First-principles data

| Compound | Symmetry | Case | Method | Remark | Result |
|---|---|---|---|---|---|
| AgZn2InTe4 | I-42m | - | r²SCAN+rVV10 | - | density 5.85 g/cc; energy relative to competing phases 10 meV atom⁻¹; cohesive energy 2.82 eV per atom |
| GaAlTe2 | P-1 | - | r²SCAN+rVV10 | - | density 4.71 g/cc; energy relative to competing phases -5 meV atom⁻¹; cohesive energy 3.39 eV per atom |
| Sr2CoN2 | I4/mmm | - | DFT (r2SCAN) | - | density 4.70 g/cc; energy relative to competing phases -3 meV atom⁻¹; cohesive energy 4.26 eV per atom |
| KNb4O4F2 | P4/mmm | - | DFT (r2SCAN) | - | density 5.74 g/cc; energy relative to competing phases 189 meV atom⁻¹; cohesive energy 5.97 eV per atom; density of states at the Fermi level 0.16 per eV per atom |
| Ta3O7F | Cmmm | - | DFT (r2SCAN) | - | density 8.44 g/cc; energy relative to competing phases -1 meV atom⁻¹; cohesive energy 7.22 eV per atom |
| Cd2ZnO3 | Cc | 10 GPa | DFT (r2SCAN) | - | density 8.258 g/cc; mean nearest-neighbour distance 2.137 Å; minimum first-shell coordination distance d_min of Zn 2.016 Å; largest Zn–ligand distance in the first coordination shell 2.259 Å; ΔV/V0 -22.35 % |
| ScMoBe4 | P63/mmc | - | DFT (r2SCAN) | - | density 4.23 g/cc; energy relative to competing phases 157 meV atom⁻¹; cohesive energy 4.24 eV per atom; density of states at the Fermi level 0.42 per eV per atom |
| amorphous Te-Sb (45 at.% Sb, balance Te) | - | - | r²SCAN+rVV10 | a learned potential made the glass | density 5.880 g/cc; Young's modulus 21.036 GPa; CN_avg 2.673; average bond length 2.897 Å; formation energy per atom (E_form) 0.011 eV per atom |
| amorphous Si38O34.1N27.9 | - | - | r²SCAN+rVV10 | a learned potential made the glass | density 2.64 g/cc |
| Bi2ZrO5 | P1 | - | r²SCAN+rVV10 | - | density 7.98 g/cc; energy relative to competing phases 56 meV atom⁻¹; cohesive energy 5.38 eV per atom |
| Ca6AlSnO2 | Fm-3m | - | DFT (r2SCAN) | - | density 3.088 g/cc; mean nearest-neighbour distance 2.613 Å; a 9.653 Å; average distance from the Sn site to its 12 nearest neighbors 3.413 Å |
| PdGaAlO5 | Pnnm | - | DFT (r2SCAN) | - | density 4.77 g/cc; cohesive energy 4.87 eV per atom |
| amorphous Sb23As12Se65 | - | - | a learned potential | the network and its density may be an artifact of the potential | density 4.886 g/cc; number density (ρN) 33.312 atoms/nm³ |
| SrCa2LiN | P4/mmm | - | DFT (r2SCAN) | - | density 2.343 g/cc; mean nearest-neighbour distance 2.736 Å; a 4.972 Å; cell parameter along the c axis 5.410 Å; average distance from the Li site to its 12 nearest neighbors 3.621 Å |
| VRu15 | P-6m2 | without spin polarization | DFT (r2SCAN) | - | density 12.08 g/cc; cohesive energy 6.24 eV per atom; density of states at the Fermi level 0.743 per eV per atom |
| PdTe4 | Pmna | - | r²SCAN+rVV10 | - | density 7.29 g/cc; energy relative to competing phases 69 meV atom⁻¹; cohesive energy 3.03 eV per atom; density of states at the Fermi level 0.38 per eV per atom |